DFT results

DFT-r2SCAN run on BiCdS2Cl [Pnma, #62] finished: formation energy = -0.81 eV per atom
DFT-HSE06 run on Nb4SnC2S [P-6m2, #187] (remark: doubtful: it includes the strain energy of another functional's geometry) finished: formation energy = -0.77 eV per atom
r2SCAN+D3(BJ) run on KNaCs2Se2 [P4mm, #99] finished: formation energy = -1.08 eV per atom
DFT-r2SCAN run on HfAu [P4/nmm, #129] finished: formation energy = -0.60 eV per atom
DFT-r2SCAN run on CoNiCu [P3m1] finished: formation energy = 0.07 eV per atom
DFT-r2SCAN run on Ta2Ni3Si [R-3m, #166] finished: formation energy = -0.51 eV per atom
DFT-r2SCAN run on Hf8NiIr3 [C222, #21] finished: formation energy = -0.64 eV per atom
DFT-r2SCAN run on Zr2Tc [Cmcm, #63] finished: formation energy = -0.31 eV per atom
r2SCAN+rVV10 run on UAt4 [C2/m, #12] finished: formation energy = -0.77 eV per atom
DFT-r2SCAN run on LiPdAl2 [Fm-3m, #225] finished: formation energy = -0.65 eV per atom
r2SCAN+rVV10 run on BaSn2O3 [C2/m, #12] finished: formation energy = -1.99 eV per atom
DFT-r2SCAN run on ScCu3Zn2 [P6_3/mmc, #194] finished: formation energy = -0.21 eV per atom